Calculated properties

| Crystal | Space group | System | Method | Result |
|---|---|---|---|---|
| ZnInGaO4 | Cmcm | T/K = 600 | r²SCAN | frequency ω at which the normalized cumulative κ_L reaches 50% 74 cm^-1; frequency ω at which the normalized cumulative κ_L reaches 90% 199 cm^-1 |
| NaMnInCl4 | P21/m | - | HSE | largest unsigned sphere-projected magnetic moment among manganese sites 4.31 μB |